Computed values

W(110) [Im-3m] grown on cubic AgI(110) was studied in r2SCAN+rVV10, where its shortest distance across the interface equals 2.77 Å and its interface dipole potential equals 0.70 eV.
Within r2SCAN+SOC, V<sub>3</sub>ZnCu (I4mm) is found to have a near-Fermi-level density of states (DOS, window half-width ≈ 0.2 eV) of 0.626 states/eV per atom.